Simulation summary

formula & symmetry & method & result \\
\hline
orthorhombic Ag5GaSr6 & Immm, orthorhombic & DFT (r2SCAN) & Im ε_inter at ħω = 3 eV 6.2; Im ε_inter at ħω = 5 eV 4.2 \\
orthorhombic La3SbSn & Cmmm, orthorhombic & r2SCAN+rVV10 & Im ε_inter at ħω = 0.5 eV 59; Im ε_inter at ħω = 0.75 eV 31; Im ε_inter at ħω = 1 eV 19; Im ε_inter at ħω = 1.25 eV 16; Im ε_inter at ħω = 1.5 eV 17; Im ε_inter at ħω = 2 eV 15 \\
CaLaNiSi & R3m & r2SCAN+rVV10 & Im ε_inter at ħω = 3 eV 7.4; Im ε_inter at ħω = 5 eV 3.9 \\
orthorhombic AuPtZr & Cmcm, orthorhombic & DFT (r2SCAN) & Im ε_inter at ħω = 0.5 eV 2.7; Im ε_inter at ħω = 0.75 eV 1.7; Im ε_inter at ħω = 1 eV 4.3; Im ε_inter at ħω = 1.25 eV 8.5; Im ε_inter at ħω = 1.5 eV 14; Im ε_inter at ħω = 2 eV 12 \\
Hf2Co & Fd-3m & DFT (r2SCAN) & Im ε_inter at ħω = 3 eV 18; Im ε_inter at ħω = 5 eV 9.2 \\
tetragonal Au4Ga3GeLa2 & P-4m2, tetragonal & DFT (r2SCAN) & Im ε_inter at ħω = 3 eV 9.1; Im ε_inter at ħω = 5 eV 7.2 \\
tetragonal Te2Zr3 & I4/mmm, tetragonal & r2SCAN+rVV10 & Im ε_inter at ħω = 0.5 eV 13; Im ε_inter at ħω = 0.75 eV 12; Im ε_inter at ħω = 1 eV 16; Im ε_inter at ħω = 1.25 eV 8.4; Im ε_inter at ħω = 1.5 eV 12; Im ε_inter at ħω = 2 eV 8.8 \\
tetragonal As2Pd7Te & I4/mmm, tetragonal & DFT (r2SCAN) & Im ε_inter at ħω = 0.5 eV 100; Im ε_inter at ħω = 0.75 eV 56; Im ε_inter at ħω = 1 eV 50; Im ε_inter at ħω = 1.25 eV 24; Im ε_inter at ħω = 1.5 eV 19; Im ε_inter at ħω = 2 eV 14 \\
tetragonal Ge7Ni4Ti4 & I4/mmm, tetragonal & DFT (r2SCAN) & Im ε_inter at ħω = 3 eV 16; Im ε_inter at ħω = 5 eV 14 \\
rhombohedral Ce2Ni2Si2Y & R-3m, rhombohedral & DFT (r2SCAN) & Im ε_inter at ħω = 0.5 eV 55; Im ε_inter at ħω = 0.75 eV 42; Im ε_inter at ħω = 1 eV 43; Im ε_inter at ħω = 1.25 eV 38; Im ε_inter at ħω = 1.5 eV 31; Im ε_inter at ħω = 2 eV 24 \\
hexagonal Cd6ScZr & P-6m2, hexagonal & DFT (r2SCAN) & Im ε_inter at ħω = 3 eV 9.4; Im ε_inter at ħω = 5 eV 11 \\
cubic PdPtRhSn & F-43m, cubic & DFT (r2SCAN) & Im ε_inter at ħω = 0.5 eV 51; Im ε_inter at ħω = 0.75 eV 42; Im ε_inter at ħω = 1 eV 30; Im ε_inter at ħω = 1.25 eV 32; Im ε_inter at ħω = 1.5 eV 21; Im ε_inter at ħω = 2 eV 20 \\
TaB3 & C2/m & DFT (r2SCAN) & Im ε_inter at ħω = 0.5 eV 67; Im ε_inter at ħω = 0.75 eV 50; Im ε_inter at ħω = 1 eV 39; Im ε_inter at ħω = 1.25 eV 27; Im ε_inter at ħω = 1.5 eV 24; Im ε_inter at ħω = 2 eV 18 \\
orthorhombic Al5Mg5Sr2 & Pmmm, orthorhombic & DFT (r2SCAN) & Im ε_inter at ħω = 0.5 eV 64; Im ε_inter at ħω = 0.75 eV 48; Im ε_inter at ħω = 1 eV 34; Im ε_inter at ħω = 1.25 eV 27; Im ε_inter at ħω = 1.5 eV 27; Im ε_inter at ħω = 2 eV 24 \\
hexagonal CaGeZn & P63/mmc, hexagonal & DFT (r2SCAN) & Im ε_inter at ħω = 3 eV 10; Im ε_inter at ħω = 5 eV 7.9 \\
monoclinic Cu2Mg8Pd & C2/m, monoclinic & DFT (r2SCAN) & Im ε_inter at ħω = 3 eV 5.7; Im ε_inter at ħω = 5 eV 2.0 \\
orthorhombic Ca3Pd3Zn & Cmcm, orthorhombic & DFT (r2SCAN) & Im ε_inter at ħω = 3 eV 6.1; Im ε_inter at ħω = 5 eV 4.3 \\
tetragonal AlAu2Pd & P4/mmm, tetragonal & DFT (r2SCAN) & Im ε_inter at ħω = 0.5 eV 26; Im ε_inter at ħω = 0.75 eV 13; Im ε_inter at ħω = 1 eV 18; Im ε_inter at ħω = 1.25 eV 21; Im ε_inter at ħω = 1.5 eV 16; Im ε_inter at ħω = 2 eV 13 \\
YIn2Al & P4/mmm & DFT (r2SCAN) & Im ε_inter at ħω = 3 eV 12; Im ε_inter at ħω = 5 eV 8.2 \\
monoclinic Au2Rb2Sn & C2/c, monoclinic & DFT (r2SCAN) & Im ε_inter at ħω = 3 eV 5.4; Im ε_inter at ħω = 5 eV 3.7 \\
monoclinic Bi2Ca2Pd & C2/m, monoclinic & r2SCAN+rVV10 & Im ε_inter at ħω = 3 eV 12; Im ε_inter at ħω = 5 eV 6.3 \\
tetragonal Ag3AuBa & I4mm, tetragonal & DFT (r2SCAN) & Im ε_inter at ħω = 0.5 eV 24; Im ε_inter at ħω = 0.75 eV 45; Im ε_inter at ħω = 1 eV 48; Im ε_inter at ħω = 1.25 eV 27; Im ε_inter at ħω = 1.5 eV 14; Im ε_inter at ħω = 2 eV 9.1 \\
cubic AuCuGaMg & F-43m, cubic & DFT (r2SCAN) & Im ε_inter at ħω = 0.5 eV 30; Im ε_inter at ħω = 0.75 eV 22; Im ε_inter at ħω = 1 eV 8.8; Im ε_inter at ħω = 1.25 eV 6.9; Im ε_inter at ħω = 1.5 eV 8.7; Im ε_inter at ħω = 2 eV 30 \\
monoclinic Ba3Cu2Si4 & C2/m, monoclinic & DFT (r2SCAN) & Im ε_inter at ħω = 3 eV 11; Im ε_inter at ħω = 5 eV 7.9 \\
tetragonal Cu2Sn4TiZr & P4mm, tetragonal & DFT (r2SCAN) & Im ε_inter at ħω = 3 eV 20; Im ε_inter at ħω = 5 eV 11 \\
orthorhombic Ag4Ba3Ga4 & Immm, orthorhombic & DFT (r2SCAN) & Im ε_inter at ħω = 3 eV 3.9; Im ε_inter at ħω = 5 eV 4.2 \\
tetragonal Ni9TaY2 & P4/mmm, tetragonal & DFT (r2SCAN) & Im ε_inter at ħω = 3 eV 25; Im ε_inter at ħω = 5 eV 6.9 \\
trigonal Bi3N2Sr9 & P-3m1, trigonal & r2SCAN+rVV10 & Im ε_inter at ħω = 3 eV 11; Im ε_inter at ħω = 5 eV 6.7 \\
tetragonal Ga2Mn & P4/mmm, tetragonal & DFT (r2SCAN) & Im ε_inter at ħω = 3 eV 18; Im ε_inter at ħω = 5 eV 12 \\
tetragonal InPd2Tb2 & P4/mbm, tetragonal & DFT (r2SCAN) & Im ε_inter at ħω = 3 eV 12; Im ε_inter at ħω = 5 eV 5.5 \\
tetragonal Ge2Nb3 & P4/mbm, tetragonal & DFT (r2SCAN) & Im ε_inter at ħω = 3 eV 16; Im ε_inter at ħω = 5 eV 12 \\
TaNiS3 & P21/m & r2SCAN+rVV10 & Im ε_inter at ħω = 3 eV 8.0; Im ε_inter at ħω = 5 eV 6.0 \\